crystal	space group	system	functional	wavenumber of the lowest-lying optical phonon at the Brillouin zone centre (negative if imaginary) [cm-1]
B2 TiRu	-	uniaxially strained by -4.5% along [111]	LDA	228.6
Hg$_{7}$S$_{2}$Se$_{3}$Te$_{2}$	R3m, No. 160	keeping the Cd$_{7}$S$_{2}$Se$_{3}$Te$_{2}$ lattice	r²SCAN	10.77